Within PBEsol, Rb₂In₂As₂O (C2/m, no. 12) is found to have a volume of the unit cell of 379.6 Å³, a number of formula units Z of 2 and a volume per atom of 27.11 Å³.

Within r2SCAN, Li₄TaNb₃O₁₂ (R3, no. 146) is found to have a unit cell volume (hexagonal axes, 60 atoms) of 633.6 Å³.

Within AM05, YAu₂Tl (Fm3̄m, no. 225) is found to have a unit cell volume of 335.3 Å³ and a number of atoms in the cell of 16.

Within rev-vdW-DF2, InSbTe₃ (R3m, no. 160) is found to have a cell volume V (hexagonal axes) of 479.5 Å³ and a number of atoms in the cell of 15.

Within PET-OMat-S (machine-learned potential), In₂Al₂SbAs₂P (Pmm2, no. 25) is found to have a unit cell volume of 216.8 Å³ and a number of formula units Z of 1.

Tc₃Ge (P6₃/mmc, no. 194) was studied in r2SCAN, where its volume of the unit cell equals 113.7 Å³, its number of formula units Z equals 2 and its volume per atom equals 14.21 Å³.

Within r2SCAN, CuSbS (Pmn2₁, no. 31) is found to have a cell volume (Z = 2) of 117.9 Å³.

Within PBE+D3(BJ), W₂Mo₂Se₇Te (Pm, no. 6) is found to have a unit-cell volume of 243.8 Å³ and a number of formula units Z of 1.

Eu₃OsO₇ (Cmcm, no. 63) was studied in r2SCAN, where its unit cell volume (44 atoms) equals 591.8 Å³.

Within PBEsol, VP₂ (P6/mmm, no. 191) is found to have a unit cell volume (Z = 1) of 37.78 Å³ and a volume per atom of 12.59 Å³.

ZrTa4Mn5 (R-3m) was studied in r2SCAN, where its cell volume V (hexagonal axes) equals 432.9 Å³, its number of atoms in the cell equals 30 and its volume per atom equals 14.43 Å³.

Cu₂AgZn (P4/mmm, no. 123) was studied in rMS-RPBEl, where its unit-cell volume equals 54.03 Å³ and its number of atoms in the cell equals 4.

AuIn₄ (Ccce, no. 68) was studied in HISS, where its volume of the conventional unit cell (Z = 4) equals 493.8 Å³ and its volume per atom equals 24.69 Å³.

Within SevenNet-l3i5 (machine-learned potential), WTa₂Mo₃ (Cmm2, no. 35) is found to have a volume of the unit cell of 199.6 Å³ and a number of formula units Z of 2.

Within r2SCAN, Zr₃Si₂ (P4/mbm, no. 127) is found to have a unit cell volume of 187.2 Å³ and a number of atoms in the cell of 10.

rock-salt ZrN (Fm-3m) was studied in r2SCAN+rVV10, where its volume of the conventional unit cell equals 95.92 Å³ and its number of formula units Z equals 4.

Within r2SCAN, HfZr2CN2 (P-3m1) is found to have a conventional cell volume of 73.51 Å³ and a number of formula units Z of 1.

Within r2SCAN, Zr₆PdIn (Pm3̄, no. 200) is found to have a volume of the unit cell of 171.1 Å³ and a number of formula units Z of 1.

Within r2SCAN+rVV10, Al(SCN)S (C2/m, no. 12) is found to have a cell volume of 388.2 Å³ and a number of formula units Z of 4.

Within r2SCAN, LaInS₃ (Pnma, no. 62) is found to have a cell volume (20 atoms) of 444.0 Å³.

Within PBEsol, SbTlF6 (R-3) (remark: doubtful: two programs disagree under PBEsol) is found to have a volume of the conventional unit cell (hexagonal axes) of 477.2 Å³ and a number of formula units Z of 3.

Within PBEsol, RhTe₂ (Pnnm, no. 58) is found to have a conventional cell volume of 140.6 Å³ and a number of formula units Z of 2.

Within PET-MAD-S 1.6 (machine-learned potential), AlB₆N₄Sb₃ (Cm, no. 8) is found to have a volume of the conventional unit cell of 341.2 Å³ and a number of formula units Z of 2.

Within r2SCAN+rVV10, Na₄TbY₃Te₈ (R3̄m, no. 166) is found to have a unit cell volume (hexagonal axes, 48 atoms) of 1493 Å³ and a volume per atom of 31.11 Å³.